DFT results

Ca8AlSn2 in Immm was studied in r²SCAN, where its absorption cross section per particle volume (C_abs/V) for a small sphere immersed in water, 400 to 700 nm equals 19 μm²/μm³ and its absorption cross section per particle volume (C_abs/V) for a small sphere immersed in water, 700 to 1350 nm equals 5.5 μm²/μm³.
Within r²SCAN, SrCa4Al5Sn in P-6m2 is found to have an absorption cross section per particle volume (C_abs/V) for a small sphere immersed in water, 400 to 700 nm of 16 μm²/μm³ and an absorption cross section per particle volume (C_abs/V) for a small sphere immersed in water, 700 to 1350 nm of 5.2 μm²/μm³.